With HSE06, we obtain for chromium gallium carbide (R3m) a volume of the unit cell (hexagonal axes) of 128.1 Å³ and a number of atoms in the cell of 12. With r²SCAN, we obtain for In (I4/mmm) a volume of the unit cell of 53.61 Å³, a number of atoms in the cell of 2 and a volume per atom of 26.81 Å³. Calculations on CLu2S (R-3m) with r²SCAN yield a volume of the unit cell (hexagonal axes) of 209.3 Å³ and a number of atoms in the cell of 12. Calculations on tin disulfide (Fd-3m) with PBEsol yield a volume of the unit cell of 1112 Å³ and a number of atoms in the cell of 48.